crystal; symmetry; functional; result
Cu3Ca2Si2; C2/m; DFT-r2SCAN; "mean Bader charge on calcium atoms 1.33 e; mean Bader charge on copper atoms -0.47 e; mean Bader charge on silicon atoms -0.61 e"
Al12Mn5Eu2; R-3m; DFT-r2SCAN; "mean Bader charge on europium atoms 1.18 e; mean Bader charge on manganese atoms -0.78 e; mean Bader charge on aluminum atoms 0.13 e"
RuNi4Fe; P-1; DFT-r2SCAN; "mean Bader charge on iron atoms 0.49 e; mean Bader charge on nickel atoms -0.08 e; mean Bader charge on ruthenium atoms -0.15 e"
VTaB3; Cmcm; DFT-r2SCAN; "mean Bader charge on tantalum atoms 1.56 e; mean Bader charge on vanadium atoms 1.11 e; mean Bader charge on boron atoms -0.89 e"